Simulation summary

We ran DFT-r2SCAN on AsFeZr (Pnma) and found that its zz component of the Zr electric-field-gradient tensor in its principal axis system is -2.38 ×10²¹ V/m², its Zr-site field-gradient asymmetry parameter is 0.13, its magnitude of C$_Q$(Zr) is 10.1 MHz, its max. NQR freq. (Zr) is 3.03 MHz, its zz component of the Fe electric-field-gradient tensor in its principal axis system is -1.69 ×10²¹ V/m² and its Fe-site field-gradient asymmetry parameter is 0.92. We ran DFT-r2SCAN on Au$_2$CdTi (Fm-3m) (remark: without LO-TO splitting) and found that its highest phonon wavenumber at q = 0 (without LO–TO splitting) is 163 cm-1. When TeS2 (Fdd2) is calculated with AFQMC, the atomization energy per atom is 2.617 eV/atom. When F$_6$GaIn$_3$ (Fmmm) is calculated with HSE06 + spin-orbit coupling, the σ/τ at zero doping and T = 900 K is 0.00021 ×10¹⁸ per Ω m s. When Zr2Ti2Fe2As3 (Amm2) is calculated with HLE17, the mean density of states in a window of roughly ±0.4 eV centred on E$_F$ is 0.964 states/eV per atom. We ran DFT-r2SCAN on K3B6O10Cl (R3m) and found that its 298 K rms displacement ⟨u_c²⟩^(1/2) of potassium atoms is 0.136 angstrom, its root-mean-square displacement of potassium perpendicular to the c axis at 298 K is 0.130 angstrom, its 298 K rms displacement ⟨u_c²⟩^(1/2) of boron atoms is 0.093 angstrom, its root-mean-square displacement of boron perpendicular to the c axis at 298 K is 0.076 angstrom, its 298 K rms displacement ⟨u_c²⟩^(1/2) of oxygen atoms is 0.117 angstrom and its root-mean-square displacement of oxygen perpendicular to the c axis at 298 K is 0.087 angstrom. When HfSnO4 (I41/a) is calculated with DFT-r2SCAN, the formation energy is -2.75 eV/atom. We ran r2SCAN+rVV10 on a film of 4H SiC(10-10) on CaPtO$_3$(001) (Cmcm) and found that its shortest interatomic distance across the interface is 1.46 angstrom. We ran DFT-r2SCAN on a sheet of MgI2 and found that its directional harmonic mean hole mass ⟨1/m$_h$*⟩⁻¹ is 0.641 m_0. We ran DFT-HSE06 on LuNbO$_3$ (Pnma) and found that its theoretical minimum vertical gap between the valence and conduction bands is 1.51 eV and its theoretical E$_g$ (with SOC) is 1.37 eV. We ran PBEsol+DMFT at 600 K with a fixed double counting, paramagnetic on HfMnN (P2$_1$/m) (double counting: fixed, bands: pbesol, kelvin: 600) and found that its DMFT gap in the paramagnetic phase is 0.0 eV, its largest long-time local moment (z component, paramagnetic DMFT) is 2.79 μB and its maximum instantaneous local moment along a single axis (DMFT) is 3.20 μB. When substitutional F on the Se site (F$_\text{Se}$) in CdMg$_2$Se$_3$ (Cc) (on the 4a site, fractional coordinates 0.37, 0.09, 0.12) is calculated with r2SCAN+rVV10 with HSE06 band edges (remark: further charges may be stable), the (1+/1-) CTL above the VBM is 2.09 eV and the (1+/1-) CTL below the CBM is 0.80 eV.